Within r2SCAN+rVV10, Sc3LiRb2S6 (P-3m1, #164) is found to have a magnetic moment of 0.0 μB/atom.

GaLi2 (Cmcm, #63) was studied in r²SCAN, where its nearest-neighbour Ga–Ga distance equals 2.59 Å, its NN Li–Ga separation equals 2.65 Å and its nearest-neighbour Li–Li distance equals 2.67 Å.

Ba2CdO6H6 (P2_1/c, #14) was studied in HSE06, where its calculated electronic band gap equals 4.9 eV.

Within r2SCAN+U, a random alloy of Ba5V2.5Cr2.5O14 (P-3m1) (remark: The cell didn't keep the structure that is given, since the atoms of one kind of site moved 0.15 Å together, so its values are those of a distorted form) is found to have an average V–O bond length of 1.93 Å and an average Cr–O bond length of 1.93 Å.

Within r2SCAN+rVV10, Hg3SbI3 (Pm, #6) is found to have a ΔE_f of -0.2 eV atom⁻¹.

Within an optimally tuned hybrid with spin-orbit coupling, GaSi2P (R3m, #160) is found to have a calculated electronic band gap of 1.5 eV.

ZnAu2Ni (Fm-3m, #225) was studied in mBEEF, where its volume per atom equals 14 Å³ per atom.

PdCs2Cl4 (P4/mmm, #123) (at a temperature of 300 K) was studied in r2SCAN+rVV10, where its median MFP of heat-carrying phonons equals 13 nm, its thermal-conductivity-weighted median phonon group velocity equals 1.4 km s⁻¹ and its median lifetime of the phonons responsible for heat conduction equals 8.2 ps.

Al2Cs3P3 (P2_1/m, #11) was studied in r2SCAN+rVV10, where its modulus of elasticity in shear equals 17.0 GPa, its Young's modulus equals 42.3 GPa, its Poisson's coefficient ν equals 0.24, its ρ equals 3.87 g/cm3, its bulk modulus of elasticity equals 27.7 GPa and its elastic anisotropy index Aᵁ equals 0.79.

Within HSE06, ZnGeN2 (P-4m2) (temperature: 300, grain: 20) is found to have a HSE06 lattice thermal conductivity κ_lat in the c direction at 300 K from the phonon Boltzmann equation of 65.57 W m-1 K-1.

Within r2SCAN+rVV10, Bi12Pt4La (Im-3, #204) is found to have a calculated fundamental gap including spin–orbit effects of 0.00 eV.

Within r2SCAN+rVV10, BiPtBa (Imma, #74) is found to have a ħω_p (intraband, unscreened) of 4.05 eV, a smallest principal Drude plasma energy ħω_p of 1.20 eV, a ħω of the lowest plasmon of 10.19 eV, an α_s (opaque sample) of 52 % and a spectral extent of optical hyperbolicity of 0.22 eV.

AgCuCa4N2 (Amm2, #38) was studied in r²SCAN, where its modulus of elasticity in shear equals 32.9 GPa, its Young's modulus equals 82.5 GPa, its Poisson's coefficient ν equals 0.25, its ρ equals 3.80 g/cm3, its bulk modulus of elasticity equals 54.7 GPa and its elastic anisotropy index Aᵁ equals 0.16.

GaMo2C MAX phase (P6_3/mmc, #194) was studied in r²SCAN, where its superconducting gap Δ equals 1.6 meV, its relative spread of the superconducting gap equals 53 %, its London penetration length equals 51 nm, its coherence length ξ equals 36 nm, its phonon-enhanced Sommerfeld coefficient equals 9.7 mJ/(K² mol of formula units) and its N(E_F) for both spins equals 0.55 per eV per atom.

Within r²SCAN, Y3Ni2PdAl3 (P-62m) is found to have an optical absorption per unit volume of a small spherical particle in water between 400 and 700 nm of 16 μm²/μm³ and an optical absorption per unit volume of a small spherical particle in water between 700 and 1350 nm of 7.4 μm²/μm³.

Within BLYP, Cu2ZnSnO4 (P1) (remark: doubtful) is found to have a harmonic average of the effective mass of holes over crystal directions of 3.031 m_e.

Within r²SCAN, TiIn2AlO6 (R3) (-1% biaxial strain in the (0001) plane) is found to have a DOS near E_F (about ±0.2 eV) of 0.443 states/eV per atom, a spin polarization near the Fermi level of 95.09 %, a largest local spin magnetic moment μ_spin of 0.794 μ_B, a strain energy E_s of 3.023 meV per atom and an average in-plane stress (σ_xx + σ_yy)/2 (tensile > 0) of -4.075 GPa.

CoNi3O4 (R-3m, #166) was studied in r2SCAN+U, where its modulus of elasticity in shear equals 100 GPa and its Young's modulus equals 259 GPa.

Within r2SCAN+rVV10, Tl2DyHoSe4 (P2/m) is found to have an effective mass of electrons of 0.80 m_e.

Within r²SCAN, Ir3Pr2Ge5 (Ibam, #72) is found to have a plasma energy of 2.47 eV, an RMS Fermi velocity of 3.67 ×10⁵ m/s, a bulk resistivity × electron mean free path of 32.8 ×10⁻¹⁶ Ω m², a ħω_p,min of 2.31 eV, a Drude plasma energy (maximum over directions) of 2.61 eV and a figure of merit ρλ along the optimal transport axis of 30.6 ×10⁻¹⁶ Ω m².

a Si(111)/Nd2O3(0001) stack was studied in r2SCAN+rVV10, where its shortest interfacial contact distance equals 1.70 Å.

a-Ge13Se87 (at.%) was studied in r2SCAN+rVV10 (remark: a learned potential made the glass), where its mass density equals 4.188 g/cm3, its Young's modulus equals 12.026 GPa, its average CN equals 2.260, its average bond distance equals 2.370 Å and its formation energy equals -0.028 eV atom⁻¹.

Li2NaAs (R3m, #160) was studied in HSE06 (remark: without LO-TO splitting), where its highest phonon wavenumber at q = 0 (without LO–TO splitting) equals 449 cm⁻¹.

ZnY6Ge2S14 (P3, #143) was studied in r²SCAN, where its maximum longitudinal piezoelectric stress coefficient equals 1.98 C m⁻², its maximum longitudinal piezoelectric coefficient d_33* equals 84.2 pC/N, its maximum shear piezoelectric coefficient d equals 89.2 pC/N, its unsigned hydrostatic piezo coefficient d_h equals 23.3 pC/N, its maximum longitudinal piezoelectric voltage coefficient g_33* equals 238 mV m/N and its max. thickness-mode k² equals 26.4 %.